First-principles data

monoclinic ZrO₂, Mg–F defect pair (Mg_Zr–Fᵢ) by r²SCAN (remark: Mg_Zr–F_i(-1) can rearrange into a lower defect; Mg_Zr–F_i can rearrange into a lower defect) -> metastable transition level above valence band (-1/-2) 1.33 eV